First-principles data

When Sr2RuIrSi2 (P-4m2) is calculated with r2SCAN, the quadrupole coupling size (Ru) is 64.7 MHz, the highest NQR line (Ru) is 19.4 MHz, the field gradient Vzz (Si) is 1.55 ×10²¹ V/m² and the field gradient's asymmetry (Si) is 0.37.
We ran r2SCAN on LaCo₄B₄ (P4₂/n) and found that its quadrupole coupling size (Co) is 26.7 MHz, its highest NQR line (Co) is 5.43 MHz, its field gradient Vzz (B) is 1.14 ×10²¹ V/m², its field gradient's asymmetry (B) is 0.58, its quadrupole coupling size (B) is 1.11 MHz and its highest NQR line (B) is 0.587 MHz.